First-principles data

| formula | symmetry | case | method | remark | result |
|---|---|---|---|---|---|
| In1 Mg1 Sc2 | Cmcm, no. 63 | Pb atom occupying an In lattice site (PbIn), 1 in 12 | optB88-vdW | - | N(E) within ~0.4 eV of E_F 0.833 states/eV per atom |
| Al1 Mg6 Zn1 | P6̄m2, no. 187 | neutral Al vacancy (VAl), 48-atom cell | SG4 | doubtful | N(E) within ~0.4 eV of E_F 0.359 states/eV per atom |
| C4 Mg1 N8 Sn3 | R3̄m, no. 166 | on the lattice of MgZn3C4N8 | LAK | - | N(E) within ~0.4 eV of E_F 0.054 states/eV per atom |
| Ti3In | Pm-3n | Cd substituting for In, 1 in 8 | hybrid DFT (HSE06) | - | N(E) within ~0.4 eV of E_F 0.919 states/eV per atom |
| Ta | Fd-3m | - | r2SCAN+SOC | - | N(E) within ~0.4 eV of E_F 1.087 states/eV per atom |
| Bi1 In1 Nb6 | Pm3̄, no. 200 | - | hybrid DFT (HSE06) | - | N(E) within ~0.4 eV of E_F 0.892 states/eV per atom; alloy formation enthalpy from the Pm3̄n parent compounds Nb₃In and Nb₃Bi 2.916 meV/atom |
| In1 Pd3 | Pm3̄m, no. 221 | Rh atom occupying a Pd lattice site (RhPd), 1 in 24 | HSE12s | - | N(E) within ~0.4 eV of E_F 0.503 states/eV per atom |
| niobium disulfide | P6₃mc, no. 186 | - | OFR2 | - | N(E) within ~0.4 eV of E_F 0.535 states/eV per atom |
| Co1 Mn3 | P6₃/mmc, no. 194 | Ni atom occupying a Mn lattice site (NiMn), 1 in 18 | DFT-PBEsol | - | N(E) within ~0.4 eV of E_F 1.096 states/eV per atom |
| Ba2 La1 O9 Ti3 | P2/m, no. 10 | - | r2SCAN+D3(BJ) | - | N(E) within ~0.4 eV of E_F 0.229 states/eV per atom |
| Au1 Ir2 Ti2 | P4/mbm, no. 127 | neutral Ir self-interstitial (Irᵢ), 30-atom cell | DFT (r2SCAN) | - | N(E) within ~0.4 eV of E_F 0.525 states/eV per atom |
| Ag1 Ga2 In1 | P4/mmm, no. 123 | - | HSE12s | - | N(E) within ~0.4 eV of E_F 0.331 states/eV per atom |
| NiCr2S4 | Fd-3m | neutral Ni interstitial, 28-atom cell | DFT-PBEsol | doubtful | N(E) within ~0.4 eV of E_F 0.591 states/eV per atom; spin polarisation near the Fermi level 26.07 %; net magnetic moment of the simulation cell (spin only) 12.27 μB; largest local magnetic moment (spin contribution) 2.477 μB |
| Al1 C1 In1 Sc2 | P4/mmm, no. 123 | Zn atom occupying an In lattice site (ZnIn), 12.5% Zn | DFT (r2SCAN) | - | N(E) within ~0.4 eV of E_F 0.260 states/eV per atom |
| yttrium tetraboride | P4/mbm, no. 127 | Sr atom occupying an Y lattice site (SrY), 1 in 8 | HLE17 | - | N(E) within ~0.4 eV of E_F 0.128 states/eV per atom |
| Ta4Rh3 | P6/mmm | neutral Ta-on-Rh antisite, 28-atom cell | r2SCAN+D3(BJ)-ATM | - | N(E) within ~0.4 eV of E_F 0.772 states/eV per atom |